First-principles data

Q: What does r²SCAN give for Sc6FeSb2 (P-62m)?
A: The electric field gradient Vzz at Fe is 2.20 ×10²¹ V/m², the Fe quadrupolar asymmetry parameter ηQ is 0.00, the electric field gradient Vzz at Sb is -0.28 ×10²¹ V/m², the Sb quadrupolar asymmetry parameter ηQ is 0.00, the absolute value of the nuclear quadrupole coupling constant of antimony is 3.70 MHz and the position of the highest-frequency peak in the antimony NQR spectrum is 1.11 MHz.